First-principles data

Within r2SCAN+rVV10, Sr3PuTe4 (P4/mmm) is found to have an unsigned on-site spin magnetic moment (Pu, w/ SOC) of 5.29 μB. Within mBEEF, WSi2 (Pnma) (-0.8% biaxial strain in the (001) plane) is found to have a density of states within about 0.4 eV of the Fermi energy of 0.099 states/eV per atom. Within r²SCAN, scandium zirconium phosphide (Sc2ZrP) (Cmcm, No. 63) is found to have a DOS at the Fermi level of 0.55 per eV per atom. Within DD-PBE0, lanthanum titanium tantalum oxide (LaTiTaO6) (P-31c, No. 163) (+0.5% biaxial strain in the (0001) plane) is found to have a theoretical smallest direct gap of 5.721 eV. vanadium boride (V3B8) (C2/m, No. 12) was studied in GGA-PBEsol, where its volume equals 7.7 Å^3/atom. W(110) on HfO2(110) (polar orthorhombic hafnia type) was studied in r2SCAN+rVV10 with HSE06 band edges, where its electron injection barrier equals 2.30 eV. F4 Mn1 N2 (C2/m, No. 12) was studied in r2SCAN+U+rVV10, where its μ_0M_s equals 0.36 T. Within r2SCAN+rVV10, bismuth niobium oxide (Bi5Nb3O15) (Pnc2, No. 30) is found to have a hole effective mass along the b axis of 4.1 m0 and a hole effective mass along the c axis of 5.2 m0.